Simulation summary

Formula  Symmetry  System  measured  Functional  Shear modulus μ [GPa]  Young modulus [GPa]
U2Re2Os intermetallic  Cmcm  -  -  DFT-r2SCAN  74.2  197
SrRu2O6 (strontium ruthenium oxide)  P-31m  -  -  DFT-r2SCAN  43  113
PbCd2O4 (lead cadmium oxide)  Pbam  -  -  DFT-r2SCAN  43  116
Mg2Cu intermetallic  Fddd  -  -  DFT-PBE  30  76
CuLa2S5Sb  Ima2  -  -  DFT-r2SCAN  36  91
CoGeHTi  P4/nmm  -  -  DFT-r2SCAN  87  223
Lu4IrAu3 intermetallic  Pm  NSP calculation  -  DFT-r2SCAN  33  91
Ni4BeB (nickel beryllium boride)  P4/mcc  -  -  DFT-r2SCAN  102  266
BaGeMg4Si2  P4/mmm  -  -  DFT-r2SCAN  47.2  110
Cr3ReB4 (chromium rhenium boride)  Imm2  -  -  DFT-PBE  202  500
BrCl3Cu3Li  R3m  -  -  r2SCAN+rVV10  9  25
Mn2VAl  Fm-3m  -  -  DFT-r2SCAN  82  195
GdCo3Al2 intermetallic  P6/mmm  -  -  DFT-r2SCAN  53  140
Rb2HgSe (rubidium mercury selenide)  Fm-3m  -  -  r2SCAN+rVV10  11  28
Cs2RbAuGe4  Pmmn  -  -  r2SCAN+rVV10  10  25
BNaO2  Pna21  -  -  DFT-r2SCAN  97  243
EuCuZnP2 (europium copper zinc phosphide)  P3m1  -  -  DFT-r2SCAN  42  109
CrMnB8  P21212  -  -  DFT-PBE  255.3  583
BaSe3 (barium selenide)  P-421m  -  -  DFT-r2SCAN  20  51
BrISr  Pnma  -  -  DFT-r2SCAN  13  35
AlCCr2 MAX phase  P63/mmc  -  shear modulus = 116 GPa (211 MAX phase), Young's modulus = 278 GPa (polycrystal, 298 K, hot-pressed at 1400 C for 1 h)  DFT-r2SCAN  133.8  317
LaNiSb2  P4/nmm  -  -  DFT-r2SCAN  27  73
MgTi3N (magnesium titanium nitride)  Pm-3m  -  -  DFT-PBE  83  207
LaGd2Pt2 intermetallic  R-3  -  -  DFT-r2SCAN  18  49
CeIr2 intermetallic  Fd-3m  NSP calculation  -  DFT-PBE  72  193
CaCrF6 (calcium chromium fluoride)  R-3  -  -  r2SCAN+U  16  34
marcasite-type FeSe2  Pnnm  -  -  DFT-PBE  93  221
Gd2Ir5SnB2 (gadolinium iridium tin boride)  P4/mbm  -  -  DFT-r2SCAN  92  242
CsRbPtC2  P-3m1  -  -  r2SCAN+rVV10  17  44
cubic antiperovskite Ca3NP  -  -  -  DFT-r2SCAN  58  136
WCrRe2B2 (tungsten chromium rhenium boride)  Fmm2  -  -  DFT-r2SCAN  160  414
LuPt2B (lutetium platinum boride)  P6222  -  -  DFT-PBE  52.7  143